DFT results

According to PBEsol+DMFT, CoGdPbSi2 (Aem2, No. 39) has a Sommerfeld constant of 4.295 mJ/(mol K²).

According to PBEsol+DMFT, SSeTe2Ti2 (P3m1, No. 156) has a Sommerfeld constant of 8.220 mJ/(mol K²).

According to PBEsol+DMFT, FeIr3 (Fmmm) has a Sommerfeld constant of 22.368 mJ/(mol K²).

At the PBEsol+DMFT level, AsGaTi (P4/nmm, No. 129) shows a Sommerfeld constant of 5.376 mJ/(mol K²).

According to PBEsol+DMFT, Ti5Co4Ag (P4/mmm) has a Sommerfeld constant of 48.65 mJ/(mol K²).

At the PBEsol+DMFT level, Mn3B4 (Immm) (+2% biaxial strain in the (010) plane, other dimensions held) shows a Sommerfeld constant of 80.64 mJ/(mol K²).

At the PBEsol+DMFT level, Ag2Ti (P6/mmm, No. 191) shows a Sommerfeld constant of 7.392 mJ/(mol K²).

At the PBEsol+DMFT level, CoSm3Sn (Pm-3m, No. 221) shows a Sommerfeld constant of 9.330 mJ/(mol K²).